First-principles data

We ran r2SCAN+rVV10 on MoSeS on Mo0.25W0.75Te2 and found that its interlayer adhesion energy is 17.7 meV/Å², its van der Waals gap is 3.62 angstrom and its dipole-induced potential step at the interface is 0.157 eV.

We ran r2SCAN+rVV10 on a MoSTe/BiTeCl van der Waals heterostructure (remark: unreliable, as it has next to no gap) and found that its interlayer adhesion energy is 13.4 meV/Å², its van der Waals gap is 3.56 angstrom and its dipole-induced potential step at the interface is -0.647 eV.

When TiNBr on MoSeS is calculated with r2SCAN+rVV10, the interlayer adhesion energy is 13.37 meV/Å², the van der Waals gap is 3.446 angstrom and the dipole-induced potential step at the interface is -0.063 eV.

When a SnS/ZnPS3 van der Waals heterostructure is calculated with r2SCAN+rVV10, the interlayer adhesion energy is 15.31 meV/Å², the van der Waals gap is 3.438 angstrom and the dipole-induced potential step at the interface is 0.077 eV.

When a ZrSe2/HfNBr van der Waals heterostructure is calculated with r2SCAN+rVV10, the interlayer adhesion energy is 13.56 meV/Å², the van der Waals gap is 3.459 angstrom and the dipole-induced potential step at the interface is 0.103 eV.